We ran r²SCAN on Ir2NbTaLa (I-4m2) and found that its ⟨ε2^inter⟩ (800–2500 nm) is 21.

We ran r²SCAN+rVV10 on MgSb3 (Pmm2) and found that its ⟨ε2^inter⟩ (800–2500 nm) is 37.

We ran r²SCAN on Sn2Ag2Mg2Sr (R-3m) and found that its ⟨ε2^inter⟩ (800–2500 nm) is 6.6.

We ran r²SCAN on Ti5C4N (R-3m) and found that its ⟨ε2^inter⟩ (800–2500 nm) is 15.